{"compound": "Ta4ZrFe5", "space_group": "P4/mmm", "system": "at 6 GPa", "method": "PBEsol", "average volume per atom [Å3/atom]": 13.8}